Q: What does r²SCAN+U give for Li2Mn3O7 (P-1)?
A: The net magnetic moment is 0.75 μB per atom.

Task: estimate the LDA result for CaFe4Sb12 (Im-3).
Answer: volume 21.4 Å³ per atom

Task: estimate the r2SCAN result for pyrochlore Ir2La2O7.
Answer: sizes of spin moments (with spin-orbit coupling, Ir) 0.00 μB

Q: What does HSE06 give for ScPt6Ag (P4/mmm) (+0.8% biaxial strain in the (001) plane)?
A: The calculated band gap is 0.00 eV.

Task: estimate the r2SCAN result for Al4Ga2NbZr (P4mm, no. 99).
Answer: shear modulus 101 GPa and Young's modulus 237 GPa

Q: What does r²SCAN+rVV10 give for PtSrBaSi (R3m, no. 160)?
A: The quadrupole coupling size (Sr) is 5.66 MHz, the highest NQR line (Sr) is 0.943 MHz and the field gradient's asymmetry (Si) is 0.00.

Q: What does r2SCAN give for Sc3LaS6 (P2_1/m, no. 11)?
A: The mean on site force constant (La) is 134 N/m, the mean on site force constant (Sc) is 121 N/m and the mean on site force constant (S) is 112 N/m.

Task: estimate the r²SCAN+rVV10 with HSE06 band edges result for hexagonal molybdenum disulfide (0001) deposited on cubic rubidium bromide (110).
Answer: valence offset (film less substrate) 0.971 eV and conduction offset (film less substrate) -2.94 eV

Task: estimate the r2SCAN result for TlRbF4 (Pbcm, no. 57).
Answer: energy above hull 0.0 meV/atom, cohesive energy 3.46 eV/atom, density 5.58 g/cm³ and formation energy with spin-orbit coupling -2.377 eV/atom
In experiments on TlRbF4 (Pca21), the density is 5.77 g/cm³ (measured density).

Q: What does r2SCAN give for ScGaO3 (Pna21)?
A: The net magnetic moment is 0.00 μB per atom.

Q: What does r²SCAN+rVV10 give for amorphous Al18.8Zr12.1La8.2O52.9N7.9 (remark: a learned potential made the glass)?
A: The harmonic heat capacity (100 K) is 0.184 J/(g K), the harmonic heat capacity (150 K) is 0.288 J/(g K), the harmonic heat capacity (200 K) is 0.371 J/(g K), the harmonic heat capacity (250 K) is 0.436 J/(g K), the harmonic heat capacity (300 K) is 0.485 J/(g K) and the harmonic heat capacity (400 K) is 0.549 J/(g K).

Task: estimate the r²SCAN+rVV10 result for C16H14O2 (P2_1, no. 4).
Answer: hole mass (along b) 10 m_e and hole mass (at 2° from a) 15 m_e

Task: estimate the r2SCAN result for Ti2MgB6 (P6/mmm, no. 191) (lattice parameters set to MgSc2B6 values).
Answer: density of states within about 0.2 eV of the Fermi level 0.245 states/eV per atom

Q: What does HSE06 give for Pb3CdSe4 (Pm-3m, no. 221)?
A: The density of states within about 0.4 eV of the Fermi level is 0.081 states/eV per atom, the shear modulus (Hill average) is 28.37 GPa, the Young's modulus (Hill average) is 72.17 GPa, the highest zone-centre vibration of the computed cell is 94.14 cm⁻¹, the Poisson's ratio (Hill average) is 0.272 and the longitudinal speed of sound in a polycrystal is 3.403 km/s.

Q: What does r2SCAN give for Ga3MnSc2 (Fmmm, no. 69)?
A: The states at the Fermi level per eV per atom of its element (Sc 3d) is 0.71, the states at the Fermi level per eV per atom of its element (Mn 3d) is 0.49, the states at the Fermi level per eV per atom of its element (Ga 4s) is 0.016 and the states at the Fermi level per eV per atom of its element (Ga 4p) is 0.20.

Q: What does HSE06 give for AgIrTeO6 (P-31c)?
A: The electronic permittivity is 8.57, the refractive index is 2.93, the birefringence is 0.430, the reflectance below the gap is 0.241 and the electronic polarisability is 19.8 Å³ per formula unit.